Crystal & Space group & Method & Remark & Result \\
\hline
Cs3NaCu2Te2S & Cmcm & r²SCANh & - & volume of the unit cell (36 atoms) 1544 Å³ \\
HfTiTaN$_3$ & #156 & PET-MAD-S 1.6 (machine-learned potential) & - & volume of the unit cell 63.79 Å³; number of formula units Z 1 \\
PbSnTe2 & P4/mmm & SevenNet-l3i5 (machine-learned potential) & - & volume of the unit cell 136.9 Å³; number of atoms in the cell 4 \\
CrIr$_2$O$_6$ & #58 & r²SCAN+rVV10 & - & volume of the unit cell 184.5 Å³; number of formula units Z 2 \\
AgPd2(PO4)2 & Fddd & r²SCAN & - & volume of the unit cell (104 atoms) 1232 Å³ \\
Pb$_2$SiS$_4$ & #11 & PET-OMat-S (machine-learned potential) & - & volume of the unit cell 360.8 Å³; number of formula units Z 2 \\
CaZr5C3 & P2/c & r²SCAN & - & volume of the unit cell (Z = 8) 1344 Å³; volume per atom 18.67 Å³ \\
LuNi$_4$Ge & #216 & r²SCAN & - & volume of the unit cell 314.7 Å³; number of formula units Z 4 \\
Li$_3$TaSe$_2$Te$_2$ & #35 & GGA-PBEsol & - & volume of the unit cell (Z = 2) 513.4 Å³; volume per atom 32.09 Å³ \\
Cu3VSe4 & P-43m & GGA-PBEsol & - & volume of the unit cell (Z = 1) 167.2 Å³; volume per atom 20.90 Å³ \\
Ti3V2C3N2 & I4/mmm & r²SCAN & - & volume of the unit cell (20 atoms) 187.9 Å³; volume per atom 9.394 Å³ \\
FeRh$_{11}$Bi$_{36}$ & #147 & r²SCAN+rVV10 & - & volume of the unit cell 1347 Å³; number of formula units Z 1 \\
Ba$_2$Ge & #62 & r²SCAN+rVV10 & - & volume of the unit cell (12 atoms) 456.8 Å³ \\
Nb2IrCu & Pmm2 & r²SCAN & - & volume of the unit cell (Z = 1) 61.71 Å³; volume per atom 15.43 Å³ \\
Nb5N4 & I4/mmm & r²SCAN & - & volume of the unit cell (54 atoms) 656.1 Å³ \\
Y$_2$PtCu & #38 & r²SCAN & - & volume of the unit cell (8 atoms) 175.2 Å³ \\
KNaCu2Se2 & P-3m1 & GGA-PBEsol & - & volume of the unit cell 129.4 Å³; number of formula units Z 1 \\
RbNaSiO$_3$ & #41 & r²SCAN & - & volume of the unit cell 797.8 Å³; number of atoms in the cell 48 \\
Mg$_4$TiSiO$_8$ & #156 & rigid-ion Morse (force field) & - & volume of the unit cell 158.4 Å³; number of formula units Z 1 \\
chalcopyrite GaAlAs$_2$ & #122 & GFN1-xTB (tight binding) & - & volume of the unit cell 365.1 Å³; number of formula units Z 4 \\
MoGaOF$_2$ & #123 & GGA-PBEsol & doubtful & volume of the unit cell (Z = 1) 68.02 Å³ \\
LiNi3FeO5 & Cm & r²SCAN+U & - & volume of the unit cell 180.6 Å³; number of formula units Z 2 \\
Hf$_3$Ti$_2$N$_5$ & #166 & GGA-PBEsol & - & volume of the unit cell (hexagonal axes) 317.1 Å³; number of formula units Z 3; volume per atom 10.57 Å³ \\
BaCu$_2$P$_4$ & #139 & r²SCAN & - & volume of the unit cell (14 atoms) 265.4 Å³ \\